First-principles data

compound & symmetry & method & remark & result \\
\hline
HgNi$_2$Se$_3$ & P-3m1 & r2SCAN+rVV10 & - & cell volume V (Z = 2) 223.8 Å³ \\
TiV$_2$Ni$_9$ & P4/mmm & DFT-r2SCAN & - & cell volume V 133.7 Å³; number of formula units Z 1; volume per atom 11.14 Å³ \\
Mg2ZnAl3Sb3Te3 & Cm & PET-OMat-S+D3(BJ) (machine-learned potential) & - & cell volume V (Z = 2) 724.5 Å³ \\
Sc$_6$Co$_3$In$_2$Ga & Cmmm & DFT-r2SCAN & doubtful & cell volume V 444.3 Å³; number of formula units Z 2 \\
CuMg$_2$O$_2$Cl$_2$ & I4/mmm & DFT-r2SCAN & - & cell volume V 218.5 Å³; number of formula units Z 2; volume per atom 15.61 Å³ \\
ScAlN$_2$ & P4/mmm & DFT-PBEsol & - & cell volume V 39.78 Å³; number of formula units Z 1; volume per atom 9.945 Å³ \\
CuMoN2 & P63/mmc & DFT-r2SCAN & - & cell volume V (8 atoms) 77.60 Å³; volume per atom 9.700 Å³ \\
Zn4Al & R-3m & DFT-r2SCAN & - & cell volume V (hexagonal axes, Z = 3) 220.5 Å³ \\
YMnAs$_2$ & P4/nmm & MACE-MPA-0 (machine-learned potential) & - & cell volume V 152.3 Å³; number of formula units Z 2 \\
Au5Pd & R32 & optB86b-vdW & - & cell volume V (hexagonal axes, 18 atoms) 306.8 Å³; volume per atom 17.05 Å³ \\
Au4CuSn3 & Pmm2 & DFT (LDA) & doubtful: it relaxed to a cell whose proportions differ from the given one's by over 8% & cell volume V (Z = 1) 162.4 Å³ \\
Al$_3$B$_2$NAs$_4$ & R3m & DFT-r2SCAN & - & cell volume V (hexagonal axes, 30 atoms) 493.6 Å³ \\
InGa$_2$Al$_2$Sb$_5$ & Imm2 & DFT-PBEsol & - & cell volume V 600.7 Å³; number of formula units Z 2; volume per atom 30.03 Å³ \\
SrSi$_4$O$_9$ & P-6c2 & DFT-PBEsol & - & cell volume V 335.0 Å³; number of atoms in the cell 28 \\
Zr$_5$B$_4$As$_2$N$_2$ & P-3m1 & DFT-r2SCAN & - & cell volume V 180.2 Å³; number of atoms in the cell 13 \\
BeIn15As15S & R3m & HSEsol & - & cell volume V (hexagonal axes, 96 atoms) 2559 Å³ \\
B$_2$NP & R-3m & DFT (LDA) & - & cell volume V (hexagonal axes, 12 atoms) 89.81 Å³; volume per atom 7.484 Å³ \\
Sc$_6$Cu$_4$AlIn & I4/mmm & DFT-PBEsol & - & cell volume V 427.6 Å³; number of formula units Z 2; volume per atom 17.82 Å³ \\
Ti$_{13}$Pt$_{19}$N$_6$ & Pm-3m & DFT-PBEsol & - & cell volume V 505.4 Å³; number of atoms in the cell 38; volume per atom 13.30 Å³ \\
NaSnAs & R3m & DFT-PBEsol & - & cell volume V (hexagonal axes, 9 atoms) 244.5 Å³ \\
CrGaSe$_3$ & Cmc2$_1$ & vdW-DF2 & - & cell volume V 503.6 Å³; number of atoms in the cell 20; volume per atom 25.18 Å³ \\
WMo$_3$O$_{12}$ & Pm & rev-vdW-DF2 & - & cell volume V 204.0 Å³; number of formula units Z 1 \\
Li3Ni(AsO4)(CO3) & P21/m & r2SCAN+U & - & cell volume V 270.7 Å³; number of formula units Z 2 \\
CsRbPdH$_2$ & Cmcm & DFT-r2SCAN & - & cell volume V 509.3 Å³; number of atoms in the cell 20 \\
BaIn$_2$O$_4$ & P2$_1$/c & MS2 & - & cell volume V (56 atoms) 827.1 Å³ \\
CaLaCu2Si2 & P-3m1 & DFT-r2SCAN & - & cell volume V 124.4 Å³; number of atoms in the cell 6 \\
ZrMo$_5$Ge$_2$ & P-4m2 & MS-B86bl & - & cell volume V 125.2 Å³; number of formula units Z 1 \\
Mg$_3$Hg$_4$S$_2$Se$_5$ & R3m & DFT-PBE & - & cell volume V (hexagonal axes) 1176 Å³; number of atoms in the cell 42; volume per atom 28.00 Å³ \\
NiAu$_7$Zn$_4$ & P-1 & DFT-r2SCAN & - & cell volume V (Z = 1) 193.0 Å³ \\
KFeO3 & Fd-3m & r2SCAN+U & - & cell volume V (Z = 16) 996.0 Å³ \\
Mg$_2$SnSiO$_6$ & R3 & rigid-ion Morse (force field) & - & cell volume V (hexagonal axes) 309.5 Å³; number of atoms in the cell 30; volume per atom 10.32 Å³ \\
WTaAl$_2$ & Cmmm & SevenNet-0 (machine-learned potential) & doubtful: it relaxed to a cell whose proportions differ from the given one's by over 8% & cell volume V 129.1 Å³; number of formula units Z 2; volume per atom 16.14 Å³ \\